At the r2SCAN+D3(BJ) level, ordered CaCuP₀.₅As₀.₅ [#187] shows a unit-cell volume of 111.8 Å³ and a number of atoms in the cell of 6.
At the DFT-HSE06 level, Na₄Br₃I [#221] shows a unit-cell volume of 231.2 Å³ and a number of formula units Z of 1.
At the DFT-PBEsol level, Y2ScAlN4 [I-4m2] shows a unit-cell volume of 196.3 Å³ and a number of formula units Z of 2.
At the r2SCAN+D3(BJ)-ATM level, Al₄Te₃S [#8] shows a unit-cell volume of 470.0 Å³ and a number of formula units Z of 2.
According to DFT (LDA), rock-salt scandium nitride has a unit-cell volume of 87.21 Å³ and a number of atoms in the cell of 8.
According to DFT-PBEsol, the La-Y-Os-Mg compound LaYOsMg [#216] has a unit-cell volume (16 atoms) of 365.7 Å³.
At the PET-OMAD-S+D3(BJ) (machine-learned potential) level, Hf2ZrGeO8 [Amm2] shows a unit-cell volume (24 atoms) of 254.0 Å³.
At the rVV10 level, the Ir-Mn compound IrMn [#123] shows a unit-cell volume (Z = 1) of 26.88 Å³ and a volume per atom of 13.44 Å³.
According to DFT-r2SCAN, RbNa₂Mg₂Sb₄ (rubidium sodium magnesium antimonide) [#129] has a unit-cell volume of 547.6 Å³ and a number of atoms in the cell of 18.
At the RPBE level, AuCdPb8 [C222] shows a unit-cell volume of 659.4 Å³, a number of formula units Z of 2 and a volume per atom of 32.97 Å³.
According to PET-OMat-S (machine-learned potential), RbNa2ReO4 [I-4] has a unit-cell volume (16 atoms) of 278.3 Å³ and a volume per atom of 17.39 Å³.
At the DFT-r2SCAN level, BaIr₃P₂ (barium iridium phosphide) [#191] shows a unit-cell volume of 102.6 Å³ and a number of formula units Z of 1.
At the MACE-MPA-0 (machine-learned potential) level, the Mn-Al-In compound Mn₂AlIn [#123] (remark: doubtful: it relaxed to a cell whose proportions differ from the given one's by over 8%) shows a unit-cell volume of 61.47 Å³ and a number of formula units Z of 1.
According to DFT (LDA), the Y-Pt-Mg compound YPtMg [#189] has a unit-cell volume (Z = 3) of 181.6 Å³.
According to DFT-r2SCAN, Li₉Al₄As₇ (lithium aluminum arsenide) [#216] has a unit-cell volume of 1606 Å³, a number of atoms in the cell of 80 and a volume per atom of 20.08 Å³.
At the DFT-r2SCAN level, Mo4Cr2Al3C3 [C2/c] shows a unit-cell volume of 612.0 Å³ and a number of atoms in the cell of 48.
At the PET-OMat-S (machine-learned potential) level, SrPtGe₃ (strontium platinum germanide) [#107] shows a unit-cell volume (Z = 2) of 211.5 Å³ and a volume per atom of 21.15 Å³.
According to DFT-r2SCAN, TaSbO4F2 [C2/m] has a unit-cell volume of 1415 Å³ and a number of atoms in the cell of 96.
At the optB88-vdW level, Ba₂CuS₃ (barium copper sulfide) [#71] shows a unit-cell volume of 324.5 Å³ and a number of formula units Z of 2.
At the rev-vdW-DF2 level, Sr₂BiI (strontium bismuth iodide) [#166] shows a unit-cell volume (hexagonal axes) of 493.7 Å³ and a number of atoms in the cell of 12.
At the MACE-MPA-0 (machine-learned potential) level, the Li-Er-Ni-Sn compound LiErNiSn [#216] shows a unit-cell volume of 274.9 Å³ and a number of formula units Z of 4.
According to DFT-r2SCAN, TaNb₂Ge₂ (tantalum niobium germanide) [#127] has a unit-cell volume of 166.1 Å³ and a number of atoms in the cell of 10.
According to DFT-HSE06, RuCoAl2 [Cmmm] has a unit-cell volume (Z = 2) of 97.85 Å³.
At the WC level, K₃OI [#123] shows a unit-cell volume of 146.8 Å³ and a number of atoms in the cell of 5.